compound; symmetry; experiment; theory; result
Cd3Mg3S5Se; Pmm2; -; DFT-PBEsol; formation energy -1.0 eV/atom
CuAu-ordered AsGa2P; -; GaP0.5As0.5 (alloy, F-43m): smallest direct gap 2.04 eV (polycrystal, 1e+17 carriers per cm³, 300 K, electroreflectance); hybrid DFT (HSE06); calculated Eg (direct) 2.007 eV